crystal	space group	theory	remark	energy relative to the ordered P21/c structure [meV atom⁻¹]
ScNb2O6	P21	r2SCAN-L	doubtful: it includes the strain energy of another functional's geometry	1.154